Compound & Symmetry & Case & Functional & Remark & Result \\
\hline
CsAgB$_2$Cl$_8$ & #147 & - & r2SCAN+rVV10 & - & mean Bader basin volume V$_{Bader}$ of Cs 34.7 Å³; mean Bader basin volume V$_{Bader}$ of Ag 19.8 Å³; mean Bader basin volume V$_{Bader}$ of B 2.5 Å³; mean Bader basin volume V$_{Bader}$ of Cl 28.2 Å³ \\
Ce$_2$VWN$_6$ & #14 & - & r2SCAN meta-GGA & - & electric field gradient (EFG) V$_{zz}$ at vanadium nuclei -1.90 ×10²¹ V/m²; asymmetry parameter of the electric field gradient at V 0.43; absolute value of eQV_zz/h at the vanadium nucleus 2.38 MHz; highest zero-field quadrupole resonance frequency of the V nuclei 0.501 MHz; electric field gradient (EFG) V$_{zz}$ at tungsten nuclei -6.88 ×10²¹ V/m²; asymmetry parameter of the electric field gradient at W 0.63 \\
WMoRuPt & #47 & - & r2SCAN meta-GGA & - & E$_{form}$ -0.2 eV atom⁻¹ \\
Hg2CdSe2S & Cmc21 & electrons & HSE06+SOC & - & Seebeck coefficient at 900 K and a carrier concentration of 1e+18 cm⁻³ -264 μV/K; Seebeck coefficient at 900 K and a carrier concentration of 1e+19 cm⁻³ -135 μV/K \\
GeNbSe & P4/nmm & - & r2SCAN meta-GGA & - & G-modulus 32 GPa; elastic modulus (E) 79 GPa \\
Li5Ni5Sn2O12 & C2 & - & r2SCAN+U & - & energy above hull (E$_{hull}$) 16 meV atom⁻¹; mass per unit volume 5.63 g/cm3; formation energy with SOC -1.713 eV atom⁻¹ \\
MnAuSn2 & P-3m1 & - & r2SCAN meta-GGA & metallic, and in good metals electrons carry most of the heat & bulk-to-shear modulus ratio 2.23; longitudinal speed of sound 3.51 km s⁻¹; transverse wave speed c$_T$ 1.86 km s⁻¹; average sound velocity 2.08 km s⁻¹; Debye temperature θ$_D$ 221 K; minimum lattice thermal conductivity κ$_{min}$ 0.51 W m-1 K-1 \\
hexagonal GaN(10$\bar{1}$0)/hexagonal GaS(0001) stack & - & - & r2SCAN+rVV10 with HSE06 band edges & - & valence-band edge of GaN above that of GaS -0.291 eV; conduction-band edge of GaN above that of GaS 0.631 eV \\